First-principles data

Formula	Symmetry	Method	Remark	Result
AgPbSeBr	P3m1	r²SCAN	-	unit cell volume 120.3 Å³; number of atoms in the cell 4; volume per atom 30.08 Å³
Co2MoTi	Cmmm	LAK	-	unit cell volume 106.4 Å³; number of formula units Z 2; volume per atom 13.31 Å³
LaSrAsTe	P4/mmm	r2SCAN+rVV10	-	unit-cell volume (4 atoms) 131.2 Å³
Sn3NiHoSb	Cmmm	GGA-PBE	-	unit cell volume 568.8 Å³; number of atoms in the cell 24
Hf2TiB2	Immm	r²SCAN	-	unit cell volume 138.3 Å³; number of atoms in the cell 10
Pt7LuCa2P3	I-4m2	MACE-MPA-0 (machine-learned potential)	-	cell volume V (Z = 2) 457.7 Å³
RhSn2	Fm-3m	rSCAN	-	conventional cell volume 256.4 Å³; number of formula units Z 4; volume per atom 21.37 Å³
Sr3Ti2O5F4	I4/mmm	r²SCAN	-	unit-cell volume 350.8 Å³; number of atoms in the cell 28
ilmenite-type MnZnO3	-	r2SCAN+U+rVV10	-	unit-cell volume (hexagonal axes, 30 atoms) 290.4 Å³
NiCoHfSi2	I-4m2	PET-OMat-S (machine-learned potential)	-	unit cell volume 134.4 Å³; number of atoms in the cell 10
Ba2IrO3	Immm	r²SCAN	-	cell volume V (12 atoms) 209.4 Å³
Li4PO4Br	P4/nmm	GGA-PBE	-	conventional cell volume (Z = 2) 235.8 Å³; volume per atom 11.79 Å³
Ag3CuSe2	Ibam	r²SCAN	-	unit cell volume 488.6 Å³; number of formula units Z 4
palmierite-type strontium orthovanadate	-	PET-MAD-S 1.6 (machine-learned potential)	-	cell volume (hexagonal axes, 39 atoms) 547.5 Å³
BaCaAu2Si2	Pmm2	PET-MAD-S 1.6 (machine-learned potential)	-	unit-cell volume (6 atoms) 148.8 Å³
GaBPSb	R3m	optB88-vdW	-	unit cell volume (hexagonal axes) 234.2 Å³; number of formula units Z 3
Sn8S3SeTe4	R-3m	rev-vdW-DF2	-	volume of the unit cell (hexagonal axes) 1425 Å³; number of formula units Z 3
LiBF4	Cc	r2SCAN+rVV10	-	unit cell volume 327.6 Å³; number of atoms in the cell 24; volume per atom 13.65 Å³
NbZrHfTe2	I4mm	r2SCAN+rVV10	-	cell volume (Z = 2) 242.6 Å³; volume per atom 24.26 Å³
Mn2MgP2	P-3m1	HSE	doubtful	unit cell volume 95.53 Å³; number of atoms in the cell 5; volume per atom 19.11 Å³
AlGaZnO4	Imma	GGA-PBEsol	-	volume of the conventional unit cell (Z = 4) 278.4 Å³; volume per atom 9.943 Å³
WP4O12	C2/c	r2SCAN+U	-	volume of the conventional unit cell (68 atoms) 930.2 Å³
PtBaLi	P-6m2	r²SCAN	-	volume of the unit cell (3 atoms) 77.01 Å³; volume per atom 25.67 Å³
magnesiochromite (magnesium chromite)	-	SCAN	-	unit cell volume 574.6 Å³; number of atoms in the cell 56; volume per atom 10.26 Å³
Ga2Ag8Sb	C2/m	DFT-LDA	-	volume of the conventional unit cell 365.2 Å³; number of formula units Z 2
TiS2	P63/mmc	GFN1-xTB (tight binding)	-	unit cell volume 102.4 Å³; number of formula units Z 2
PdNiLi4Ge2	P-4m2	r²SCAN	-	conventional cell volume 102.7 Å³; number of atoms in the cell 8
AlNiTh	P-62m	r²SCAN	-	unit cell volume 174.0 Å³; number of atoms in the cell 9
RuFeBi2O6	R3	GGA-PBE	-	volume of the conventional unit cell (hexagonal axes, 30 atoms) 385.5 Å³
Cd2Cl3F	C2/m	r2SCAN+rVV10	-	volume of the conventional unit cell 581.3 Å³; number of formula units Z 4
α-Sn2P2O7	P21/c	r²SCAN	-	unit cell volume (Z = 2) 340.1 Å³
Nb2Tl4S11	P-1	r²SCAN	-	unit cell volume (34 atoms) 907.8 Å³